crystal & space group & functional & result \\
\hline
Y2MnFeCl2 & No. 156 & r2SCAN+rVV10 & manganese electric field gradient (V_zz) 0.81 ×10²¹ V/m²; Mn-site field-gradient asymmetry parameter 0.00; magnitude of the Mn quadrupole coupling constant 6.44 MHz; maximum manganese nuclear quadrupole resonance (NQR) frequency 1.93 MHz; iron electric field gradient (V_zz) -0.46 ×10²¹ V/m²; Fe-site field-gradient asymmetry parameter 0.00 \\
SrCu6Sn6 & Immm & DFT-r2SCAN & plasma frequency 4.83 eV; √⟨v_F²⟩ 7.50 ×10⁵ m/s; figure of merit ρ_0λ 16.8 ×10⁻¹⁶ Ω m²; plasma frequency along the direction where it is lowest 4.06 eV; largest principal plasma frequency 5.18 eV; resistivity × MFP along the best axis 14.4 ×10⁻¹⁶ Ω m² \\
monoclinic GaAlO3 & - & DFT-r2SCAN & elastic constant C46 28.4 GPa \\
2H-MoS2 & P63/mmc & r2SCAN+rVV10 & % change in a per 1% change in cell volume 0.11; percent change in lattice parameter c per 1% change in volume 0.78 \\
CaPd2CuAs & No. 129 & DFT-r2SCAN & shear elastic modulus 33.0 GPa; Young's modulus (Y) 89.4 GPa; lateral contraction ratio ν 0.35; D_calc 7.29 g/cc; bulk modulus 96.8 GPa; universal anisotropic index 0.71 \\
YAuSb & No. 156 & r2SCAN+rVV10 & unscreened free-carrier plasma energy ħω_p 4.19 eV; minimum unscreened plasma energy over polarizations 4.01 eV; lowest plasmon energy 6.32 eV; solar absorptance α_s (opaque) 53 %; VLT (10 nm film) 28 %; width of the hyperbolic frequency range 0.00 eV \\
Al2InP3 & No. 182 & DFT (LDA) & volume per atom 17.3 Å³/atom \\
Ag2SnSiS4 & No. 31 & DFT-r2SCAN & index of refraction for a-polarized light 2.918; refractive index for polarisation parallel to the b-axis 2.486; refractive index for polarisation parallel to the c-axis 2.616 \\